Calculated properties

## Ca3AgAu2 (P4/mmm)
r2SCAN meta-GGA results
free-carrier plasma energy without interband screening: 6.22 eV
lowest of the three principal unscreened plasma energies: 6.14 eV
energy of the lowest plasmon mode: 10.62 eV
Q<sub>LSP</sub> (−ε′/ε″) at 633 nm: 0.61
solar absorptance of an opaque sample: 30 %
luminous transmittance of a 10 nm thick film: 48 %

## Sc<sub>3</sub>Ni<sub>7</sub>B<sub>2</sub> (R-3m, No. 166)
r2SCAN meta-GGA results
free-carrier plasma energy without interband screening: 3.31 eV
lowest of the three principal unscreened plasma energies: 3.04 eV
energy of the lowest plasmon mode: 9.87 eV
Q<sub>LSP</sub> (−ε′/ε″) at 633 nm: 0.17
solar absorptance of an opaque sample: 40 %
luminous transmittance of a 10 nm thick film: 24 %

## RhPd<sub>6</sub>Cu (P4/mmm, No. 123)
r2SCAN meta-GGA results
free-carrier plasma energy without interband screening: 5.09 eV
lowest of the three principal unscreened plasma energies: 4.29 eV
energy of the lowest plasmon mode: 7.81 eV
Q<sub>LSP</sub> (−ε′/ε″) at 633 nm: 0.81
solar absorptance of an opaque sample: 25 %
luminous transmittance of a 10 nm thick film: 20 %

## MoPt2Cu (P4/mmm)
r2SCAN meta-GGA results
free-carrier plasma energy without interband screening: 6.13 eV
lowest of the three principal unscreened plasma energies: 5.70 eV
Q<sub>LSP</sub> (−ε′/ε″) at 633 nm: 0.00
solar absorptance of an opaque sample: 33 %
luminous transmittance of a 10 nm thick film: 14 %
hyperbolic bandwidth: 0.00 eV

## MgIn<sub>2</sub>Ga (P4/mmm, No. 123)
r2SCAN meta-GGA results
free-carrier plasma energy without interband screening: 9.04 eV
lowest of the three principal unscreened plasma energies: 8.93 eV
energy of the lowest plasmon mode: 11.93 eV
Q<sub>LSP</sub> (−ε′/ε″) at 633 nm: 2.0
solar absorptance of an opaque sample: 11 %
luminous transmittance of a 10 nm thick film: 13 %

## Rh<sub>3</sub>PtSn<sub>2</sub> (Pmc2<sub>1</sub>, No. 26)
r2SCAN meta-GGA results
free-carrier plasma energy without interband screening: 2.81 eV
lowest of the three principal unscreened plasma energies: 2.45 eV
energy of the lowest plasmon mode: 19.68 eV
Q<sub>LSP</sub> (−ε′/ε″) at 633 nm: 0.14
solar absorptance of an opaque sample: 41 %
luminous transmittance of a 10 nm thick film: 24 %

## HfRu<sub>4</sub>Zn<sub>2</sub>Ge (P4/mmm, No. 123)
r2SCAN meta-GGA results
free-carrier plasma energy without interband screening: 4.78 eV
lowest of the three principal unscreened plasma energies: 4.38 eV
energy of the lowest plasmon mode: 19.02 eV
solar absorptance of an opaque sample: 43 %
luminous transmittance of a 10 nm thick film: 33 %
hyperbolic bandwidth: 0.00 eV

## HfNb<sub>2</sub>Cr<sub>8</sub>Al (R3m, No. 160)
r2SCAN meta-GGA results
free-carrier plasma energy without interband screening: 3.51 eV
lowest of the three principal unscreened plasma energies: 3.21 eV
energy of the lowest plasmon mode: 11.74 eV
solar absorptance of an opaque sample: 37 %
luminous transmittance of a 10 nm thick film: 10 %
hyperbolic bandwidth: 0.00 eV